Computed values

Ca$_5$Pb$_3$Zn (P6$_3$/mcm)
functional: PBEsol
cell volume V (18 atoms): 517.8 Å³

CdMgSe$_4$Zn$_2$ (Amm2)
functional: PBEsol
cell volume V: 394.5 Å³
number of formula units Z: 2

LiO (P4$_2$/mmc)
functional: PBEsol
cell volume V: 41.66 Å³
number of atoms in the cell: 4

Cs$_2$O$_{12}$SrV$_4$ (P4/mmm)
functional: r²SCAN
cell volume V: 352.1 Å³
number of formula units Z: 1

rock-salt TeZn
functional: WC
cell volume V (Z = 4): 180.1 Å³
volume per atom: 22.51 Å³

Au$_2$SbSi (R$\bar{3}$m)
functional: MS-B86bl
cell volume V (hexagonal axes, Z = 3): 237.1 Å³
volume per atom: 19.76 Å³

CSiTiV (P$\bar{3}$m1)
functional: HSE12s
cell volume V: 93.51 Å³
number of atoms in the cell: 8

MoO$_6$SbSc (P$\bar{1}$)
functional: r²SCAN
cell volume V: 347.0 Å³
number of atoms in the cell: 18